We ran PBE on RaPdCd (space group P-62m, no. 189) and found that its formation energy from the elements is -0.42 eV/atom.
When barium iron tantalate (Ba$_{2}$FeTaO$_{6}$) (space group P4/mmm, no. 123) is calculated with r2SCAN, the formation energy from the elements is -2.91 eV/atom.
When Na$_{2}$CuP (space group P6$_{3}$/mmc, no. 194) is calculated with r2SCAN, the formation energy from the elements is -0.34 eV/atom.
We ran PBE on K$_{2}$OsNCl$_{5}$ (space group I4mm, no. 107) and found that its formation energy from the elements is -1.02 eV/atom.
We ran PBEsol on A15 Nb$_{3}$Ir and found that its formation energy from the elements is -0.43 eV/atom.
When NbWMo$_{2}$ (space group Fm-3m, no. 225) is calculated with PET-MAD-S 1.6 (machine-learned potential), the formation energy from the elements is -0.09 eV/atom.
We ran r2SCAN on Na$_{2}$Sr(CO$_{3}$)$_{2}$ (space group P1, no. 1) and found that its formation energy from the elements is -2.13 eV/atom.
We ran rev-vdW-DF2 on HfBeC (space group P6$_{3}$/mmc, no. 194) and found that its formation energy from the elements is -0.61 eV/atom.
We ran r2SCAN on ScOs$_{2}$Sb (space group Fm-3m, no. 225) and found that its formation energy from the elements is -0.21 eV/atom.
We ran r²SCAN+U on NaMn$_{2}$O$_{4}$ (space group Imma, no. 74) and found that its formation energy from the elements is -1.95 eV/atom.
In experiments on BaSiF6 (R-3m), the formation enthalpy is -2894 kJ/mol (298 K). We ran r²SCAN+rVV10 on barium silicofluoride (BaSiF$_{6}$) (space group R-3, no. 148) and found that its formation energy from the elements is -3.89 eV/atom.
When LaNiH4 (space group Cmcm) is calculated with r2SCAN, the formation energy from the elements is -0.55 eV/atom.
When Li2BeCl4 (phase not stated) is measured, the formation enthalpy is -1320 kJ/mol, or -1.9544 eV/atom (298 K). We ran r2SCAN on Li$_{2}$BeCl$_{4}$ (space group I-42m, no. 121) and found that its formation energy from the elements is -1.90 eV/atom.
We ran r2SCAN on BaCuGa (space group P-6m2, no. 187) and found that its formation energy from the elements is -0.23 eV/atom.
We ran r²SCAN+rVV10 on CsAuUTe3 (space group Cmcm) and found that its formation energy from the elements is -0.96 eV/atom.
We ran r2SCAN on TaSeS (space group Pm, no. 6) and found that its formation energy from the elements is -1.07 eV/atom.
As measured, KBO2 (R-3c) has a formation enthalpy of -994.96 kJ/mol (298 K). We ran r2SCAN on potassium metaborate (KBO$_{2}$) (space group Cmc2$_{1}$, no. 36) and found that its formation energy from the elements is -2.42 eV/atom.
We ran MACE-MPA-0 (machine-learned potential) on ordered AlP$_{0.5}$As$_{0.5}$ (space group R-3m, no. 166) and found that its formation energy from the elements is -0.28 eV/atom.
We ran PBE on ordered SnS$_{0.125}$Te$_{0.875}$ (space group Pmmm, no. 47) (remark: doubtful: it includes the strain energy of another functional's geometry) and found that its formation energy from the elements is -0.27 eV/atom.
We ran r2SCAN on TiAgIr2 (space group P4/mmm) and found that its formation energy from the elements is -0.31 eV/atom.
Experiment gives BaF2 (Fm-3m) a formation enthalpy of -287.9 kcal/mol (298 K). We ran PBE on barium fluoride (BaF$_{2}$) (space group P31m, no. 157) and found that its formation energy from the elements is -3.79 eV/atom.
When antiperovskite La3AlN (space group Pm-3m) is calculated with r²SCAN+rVV10, the formation energy from the elements is -0.91 eV/atom.
We ran r²SCAN+U on Cs4NiO5 (space group C2/m) and found that its formation energy from the elements is -1.17 eV/atom.
When KAlBr4 (space group I41/a) is calculated with r²SCAN+rVV10, the formation energy from the elements is -1.55 eV/atom.